- AlSi2Bi in Pm: r²SCAN+rVV10 formation energy 0.1 eV/atom
- Al4FeLa in No. 51: DFT (r2SCAN) formation energy -0.4 eV/atom
- GePtZn in No. 216: DFT (r2SCAN) formation energy -0.4 eV/atom
- InGaYP3 in P63mc: PET-MAD-S 1.6 (machine-learned potential) formation energy -0.6 eV/atom
- Al3Pr2Si in No. 25: DFT (r2SCAN) formation energy -0.6 eV/atom
- LaO6Sc3 in No. 148: DFT (LDA) formation energy -3.7 eV/atom
- MnVCl4I2 in C2/m: r²SCAN+rVV10 formation energy -1.3 eV/atom
- Mn3Si6O16 in P-1: r²SCAN+U+rVV10 formation energy -2.8 eV/atom
- ordered K0.5Na0.5CuS in No. 8, Cm order with 64% unlike pairs: DFT-PBEsol (remark: doubtful: it relaxed to a cell whose proportions differ from the given one's by over 8%) formation energy -0.7 eV/atom
- Mg2S8TiY3 in No. 166: DFT (r2SCAN) formation energy -2.0 eV/atom
- MoW2 in No. 164: DFT (r2SCAN) formation energy 0.0 eV/atom
- CdTi8 in No. 139: DFT (r2SCAN) formation energy 0.0 eV/atom
- CuGe2MgO6 in No. 15: r²SCAN+U formation energy -1.9 eV/atom
- CeFO in No. 166: r²SCAN+U formation energy -4.2 eV/atom
- delta-B2H8Mg: DFT (r2SCAN) formation energy -0.2 eV/atom
- Y2Zn5Al in Cmcm: DFT (r2SCAN) formation energy -0.4 eV/atom
- ordered GeSe0.8Te0.2 in No. 139: BEEF-vdW (remark: doubtful: it includes the strain energy of another functional's geometry) formation energy -0.1 eV/atom
- V6CoSi7 in P4/mmm: DFT-PBEsol formation energy -0.4 eV/atom
- CsInSnBr4 in I4mm: r²SCAN+rVV10 formation energy -1.1 eV/atom
- MgNi4Sn5 in No. 12: DFT (r2SCAN) formation energy -0.1 eV/atom
- PtAuSn2 in P-3m1: r²SCAN+rVV10 formation energy -0.4 eV/atom
- YHfTi2N4 in P2/m: DFT (r2SCAN) formation energy -1.9 eV/atom
- rocksalt OU: optB88-vdW formation energy -2.5 eV/atom
- Bi12FeRh3 in No. 148: r²SCAN+rVV10 formation energy -0.1 eV/atom
- CsFeO4 in No. 62: r²SCAN+U formation energy -0.9 eV/atom
- La2Pd2In3 in C2/m: DFT (r2SCAN) formation energy -0.8 eV/atom
- Ti4VMn in C2/m: DFT (r2SCAN) formation energy 0.0 eV/atom
- RhSiSe3Cl in P3m1: r²SCAN+rVV10 formation energy -0.6 eV/atom
- HfN2W3 in No. 99: DFT-PBEsol formation energy -0.7 eV/atom
- Ta3Ag in Pm-3n: SevenNet-l3i5 (machine-learned potential) formation energy 0.3 eV/atom
- Br2O2Pb4S in No. 12: DFT-PBEsol formation energy -1.0 eV/atom
- KRbNa2Se2 in P4mm: RPA@r²SCAN formation energy -1.3 eV/atom